We ran r2SCAN meta-GGA on Ir3NiO6 [P2/m, #10] and found that its distance to the convex hull is 147 meV/atom, its cohesive energy per atom is 5.10 eV/atom, its density of states at the Fermi level is 0.29 per eV per atom, its unenhanced Sommerfeld coefficient γ is 6.9 mJ/(mol K²), its density is 11.07 g/cm³ and its formation energy with SOC is -0.822 eV/atom.
When TlBa6Te2I3 [C2/m] is calculated with r²SCAN+rVV10, the distance to the convex hull is 16 meV/atom, the cohesive energy per atom is 3.70 eV/atom, the density of states at the Fermi level is 0.36 per eV per atom, the unenhanced Sommerfeld coefficient γ is 10.2 mJ/(mol K²), the density is 5.20 g/cm³ and the formation energy with SOC is -1.617 eV/atom.
We ran r2SCAN meta-GGA on MnYSi [P4/nmm, #129] and found that its distance to the convex hull is 0.0 meV/atom, its cohesive energy per atom is 4.68 eV/atom, its density of states at the Fermi level is 0.38 per eV per atom, its unenhanced Sommerfeld coefficient γ is 2.70 mJ/(mol K²) and its density is 4.93 g/cm³.
When ZnFe [I4/mmm, #139] is calculated with r2SCAN meta-GGA, the distance to the convex hull is 18 meV/atom, the cohesive energy per atom is 3.07 eV/atom, the density of states at the Fermi level is 0.32 per eV per atom, the unenhanced Sommerfeld coefficient γ is 1.50 mJ/(mol K²) and the density is 8.00 g/cm³.
We ran r2SCAN meta-GGA on ZrMoGa [Imma] and found that its distance to the convex hull is 89 meV/atom, its cohesive energy per atom is 5.11 eV/atom, its density of states at the Fermi level is 0.73 per eV per atom, its unenhanced Sommerfeld coefficient γ is 5.16 mJ/(mol K²) and its density is 8.09 g/cm³.
When RuY3Ba [P63/mmc, #194] is calculated with r2SCAN meta-GGA, the distance to the convex hull is 58 meV/atom, the cohesive energy per atom is 4.32 eV/atom, the density of states at the Fermi level is 0.79 per eV per atom, the unenhanced Sommerfeld coefficient γ is 9.35 mJ/(mol K²) and the density is 4.94 g/cm³.
We ran r2SCAN meta-GGA on AlZn2Mg5Ca2 [P4/mbm, #127] and found that its distance to the convex hull is 84 meV/atom, its cohesive energy per atom is 2.02 eV/atom, its density of states at the Fermi level is 0.47 per eV per atom, its unenhanced Sommerfeld coefficient γ is 11.1 mJ/(mol K²) and its density is 2.59 g/cm³.
When Ni4Al3Si [P4/mmm] is calculated with r2SCAN meta-GGA, the distance to the convex hull is 25 meV/atom, the cohesive energy per atom is 4.86 eV/atom, the density of states at the Fermi level is 0.33 per eV per atom, the unenhanced Sommerfeld coefficient γ is 6.24 mJ/(mol K²) and the density is 6.21 g/cm³.
When In5MnY [P4/mmm, #123] is calculated with r2SCAN meta-GGA, the distance to the convex hull is 0.0 meV/atom, the cohesive energy per atom is 3.09 eV/atom, the density of states at the Fermi level is 0.39 per eV per atom, the unenhanced Sommerfeld coefficient γ is 6.44 mJ/(mol K²) and the density is 7.19 g/cm³.
When ZnRh3Ni4 [I4/mmm, #139] is calculated with r2SCAN meta-GGA, the distance to the convex hull is 64 meV/atom, the cohesive energy per atom is 4.60 eV/atom, the density of states at the Fermi level is 0.83 per eV per atom, the unenhanced Sommerfeld coefficient γ is 15.76 mJ/(mol K²) and the density is 10.29 g/cm³.
When In2PdLa5 [Pbam, #55] is calculated with r2SCAN meta-GGA, the distance to the convex hull is 31 meV/atom, the cohesive energy per atom is 4.12 eV/atom, the density of states at the Fermi level is 0.94 per eV per atom, the unenhanced Sommerfeld coefficient γ is 17.76 mJ/(mol K²) and the density is 6.69 g/cm³.
We ran r2SCAN meta-GGA on Sc3MnIn3Ge2 [P-62m] and found that its distance to the convex hull is 120 meV/atom, its cohesive energy per atom is 3.85 eV/atom, its density of states at the Fermi level is 0.45 per eV per atom, its unenhanced Sommerfeld coefficient γ is 9.45 mJ/(mol K²) and its density is 6.24 g/cm³.